{"compound": "Sr₂PtZn₃Ga₄", "space_group": "P-4m2", "method": "optB88-vdW", "conventional cell volume [Å³]": 209.8, "number of formula units Z": 1}
{"compound": "Fr₃NaPt₂BiSb₃", "space_group": "Pm", "method": "r2SCAN+rVV10", "volume of the unit cell [Å³]": 384.2, "number of formula units Z": 1}
{"compound": "ordered PtGe₀.₅Si₀.₅", "space_group": "Pmn2₁", "method": "PET-OMat-S (machine-learned potential)", "cell volume V [Å³]": 128.5, "number of atoms in the cell": 8, "volume per atom [Å³]": 16.07}
{"compound": "PbSe", "space_group": "Cmcm", "method": "LDA", "cell volume (Z = 4) [Å³]": 212.5}
{"compound": "MgNi₂GeO₅", "space_group": "Imma", "method": "r2SCAN+U", "cell volume V (144 atoms) [Å³]": 1440, "volume per atom [Å³]": 10.00}
{"compound": "PuGe3", "space_group": "P4/mmm", "method": "PBEsol", "volume of the unit cell (Z = 1) [Å³]": 72.64}
{"compound": "InBi₄", "space_group": "C2/m", "method": "r2SCAN+rVV10", "unit cell volume [Å³]": 672.2, "number of formula units Z": 4, "volume per atom [Å³]": 33.61}
{"compound": "CaTaNO₂", "space_group": "P4mm", "method": "r²SCAN", "volume of the conventional unit cell (5 atoms) [Å³]": 67.13, "volume per atom [Å³]": 13.43}
{"compound": "Ca₃CTe", "space_group": "Pm-3m", "method": "PET-MAD-S 1.6 (machine-learned potential)", "volume of the unit cell [Å³]": 124.5, "number of formula units Z": 1, "volume per atom [Å³]": 24.90}
{"compound": "elpasolite Rb₂NaGaF₆", "method": "r²SCAN", "volume of the conventional unit cell (40 atoms) [Å³]": 588.0}
{"compound": "PbSeO₃", "space_group": "Ama2", "method": "PBE", "cell volume V [Å³]": 337.8, "number of atoms in the cell": 20, "volume per atom [Å³]": 16.89}
{"compound": "Sc₃AlN₂", "space_group": "P6₃/mmc", "method": "PBEsol", "volume of the conventional unit cell [Å³]": 170.9, "number of formula units Z": 2}